Calculated properties

Compound, Symmetry, Theory, Result
brannerite-type MnV2O6, -, r2SCAN+U, effective density of valence states at 300 K 4.3e+19 per cm³; distance to the next valence band of its spin 0.87 eV; distance to the valence top of the other spin 1.71 eV
trigonal HgGaAsTe, P3m1, r2SCAN meta-GGA, bulk modulus 51 GPa
Na2Fe2OS2, I4/mmm, CHGNet 0.3.0 (machine-learned potential), elastic constant C44 6.11 GPa; Poisson's ratio (Hill average) 0.408; longitudinal speed of sound in a polycrystal 4.343 km/s; transverse speed of sound in a polycrystal 1.714 km/s; elastic Debye temperature 226.0 K
Y2Ga3Al, Cm, r2SCAN meta-GGA, unscreened plasma energy of free electrons 3.92 eV; least unscreened plasma energy over polarisations 3.58 eV; lowest plasmon 14.30 eV; sunlight absorbed by an opaque piece 44 %; daylight through a 10 nm film 20 %; width of hyperbolic range 0.00 eV